Computed values

compound	space group	case	functional	remark	result
glassy zirconium-tantalum-silicon (60 at.% Zr, 34 at.% Ta and 6 at.% Si)	-	-	r²SCAN	a learned potential made the glass	harmonic heat capacity (100 K) 0.153 J/(g K); harmonic heat capacity (150 K) 0.180 J/(g K); harmonic heat capacity (200 K) 0.193 J/(g K); harmonic heat capacity (250 K) 0.199 J/(g K); harmonic heat capacity (300 K) 0.203 J/(g K); harmonic heat capacity (400 K) 0.206 J/(g K)
AlRb2F6	P-3m1, trigonal	-	SevenNet-l3i5 (machine-learned potential)	-	lowest optical phonon at the zone centre (negative if imaginary) 60.66 cm⁻¹
TiSnS2Se2	P3m1, trigonal	-	rVV10	-	lowest optical phonon at the zone centre (negative if imaginary) 14.52 cm⁻¹
CaNiRhSi2	I-4m2	-	r²SCAN	-	resistivity times mean free path along worst axis 14.6 ×10⁻¹⁶ Ω m²
Sn2Co3	Pnma, orthorhombic	one cobalt and one tin atom with their lattice sites swapped, charge: 0	r²SCAN	-	energy to exchange two nearby atoms 1.40 eV
CsCdVCl6	P312	neutral H interstitial, 27-atom cell, from the pure elements	r²SCAN	doubtful: the cells may be in different spin or electronic states, so their differences needn't come from the stated change	formation energy 0.2 eV
ZnMn2GaO6	P1	-	r2SCAN+U	-	energy above hull 56 meV/atom; density 5.75 g/cm³
HfGaBeN3	Cc, monoclinic	-	r²SCAN	-	volume 11 Å³/atom
PtSn2Se6	P-31m, trigonal	-	LDA	-	computed smallest direct gap 0.492 eV
Ir3Ag2O8	C2/m, monoclinic	-	r²SCAN	-	elastic constant (C11) 66.1 GPa; elastic constant (C12) 61.5 GPa; elastic constant (C13) 72.9 GPa; elastic constant (C22) 251 GPa; elastic constant (C23) 116 GPa; elastic constant (C33) 255 GPa
monazite-type CaSeO4	P21/c	holes	r2SCAN + SOC	The holes are so heavy that they may hop rather than move in bands, which the calculation assumes	Seebeck coefficient at 600 K (doping 1e+18 per cm³) 826 μV/K; Seebeck coefficient at 600 K (doping 1e+19 per cm³) 628 μV/K; Seebeck coefficient at 600 K (doping 1e+20 per cm³) 429 μV/K; Seebeck coefficient at 600 K (doping 1e+21 per cm³) 232 μV/K
AlAuV	Cmcm, orthorhombic	-	PBEsol	-	magnetic moment 0.5 μB/atom
YPt7Sn2P2	I4/mmm	-	r²SCAN	-	elastic constant (C11) 203 GPa; elastic constant (C12) 148 GPa; elastic constant (C13) 90.8 GPa; elastic constant (C33) 254 GPa; elastic constant (C44) 35.4 GPa; elastic constant (C66) 97.7 GPa
HfCeO4	P-4m2, tetragonal	-	HSE06	-	computed band gap 3.8 eV
WLaB4	Pbam, orthorhombic	-	r²SCAN	-	volume 12 Å³/atom
Ti6Ir5Ga	C2/m	-	r²SCAN	-	plasma frequency 1.71 eV; rms Fermi velocity 2.58 ×10⁵ m/s; resistivity times mean free path 49.4 ×10⁻¹⁶ Ω m²; lowest plasma frequency 1.16 eV; highest plasma frequency 2.23 eV; resistivity times mean free path along best axis 32.1 ×10⁻¹⁶ Ω m²
Cu2O	Fd-3m	holes	HSE06 + SOC	-	Seebeck coefficient at 300 K (doping 1e+18 per cm³) 537 μV/K; Seebeck coefficient at 300 K (doping 1e+19 per cm³) 340 μV/K; Seebeck coefficient at 300 K (doping 1e+20 per cm³) 162 μV/K; Seebeck coefficient at 300 K (doping 1e+21 per cm³) 78 μV/K
TaB	Cmcm, orthorhombic	+1.5% uniaxial strain parallel to [001]	optB88-vdW	-	lowest optical phonon at the zone centre (negative if imaginary) 160.0 cm⁻¹
Cs2GeCl2F2	Pnma, orthorhombic	(111) surface plane	r2SCAN+rVV10	-	surface energy 0.3 J/m2
Al8Cu4Np	I4/mmm, tetragonal	-	r²SCAN	-	resistivity times mean free path along worst axis 27.3 ×10⁻¹⁶ Ω m²
Zn2Rh2CaB	P4/mmm, tetragonal	-	r²SCAN	metallic, and in good metals electrons carry most of the heat	electronic thermal conductivity by Wiedemann Franz at 300 K 32 W/(m K); bulk over shear modulus 1.80; longitudinal sound speed 5.64 km/s; transverse sound speed 3.18 km/s; mean sound speed 3.54 km/s; Debye temperature 421 K; minimum lattice thermal conductivity 1.1 W/(m K)
CsRbCd2Br6	R32	(01-12) surface	r2SCAN+rVV10	-	surface energy 0.2 J/m2
La impurity in Pt at T = 900 K	-	-	r²SCAN	-	segregation energy at the deepest site -2.951 eV; volume added per dissolved atom 13.431 Å³
HgAg2SiSeS3	Cm, monoclinic	-	r²SCAN	-	largest Pockels coefficient 13.4 pm/V; largest n3r 279 pm/V; largest n3r over the permittivity along the field 21.2 pm/V
Cs2MnFeC6N6	Fm-3m, cubic	-	r²SCAN	-	bulk modulus 55 GPa
orthorhombic Nb2C (100) deposited on orthorhombic ScAlN2 (100) [wurtzite (11-20)]	-	-	r2SCAN+rVV10	-	shortest distance across 2.11 Å; interface dipole -0.483 eV
Ga2Na2O2SSe	Pm, monoclinic	neutral selenium monovacancy, 32-atom supercell	HSE06	-	largest shift of a host atom 0.476 Å
HfLa2SrO6	R3, rhombohedral	-	PBEsol	-	elastic Debye temperature 354.5 K
Rb2Ti4O9	C2/m	-	r²SCAN	-	shear modulus 37.0 GPa; Young's modulus 95.3 GPa; Poisson ratio 0.29; density 4.01 g/cm³; hydrostatic bulk modulus 66.0 GPa; universal anisotropy index 2.6
Ru5Ti4Ge	P4/mmm, tetragonal	(101) surface plane, 6.0 Å thick layer	HSE06	doubtful: it includes the strain energy of another functional's geometry	surface energy 3.0 J/m2
AgPtSbO6	P-31c	-	r²SCAN	-	resistivity times mean free path along worst axis 141 ×10⁻¹⁶ Ω m²
Sr6Te3SeS2	C2/m, monoclinic	-	r2SCAN+rVV10	-	rms displacement at 298 K (Sr, a) 0.102 Å; rms displacement at 298 K (Sr, b) 0.102 Å; rms displacement at 298 K (Sr, c) 0.102 Å; rms displacement at 298 K (Te, a) 0.100 Å; rms displacement at 298 K (Te, b) 0.100 Å; rms displacement at 298 K (Te, c) 0.098 Å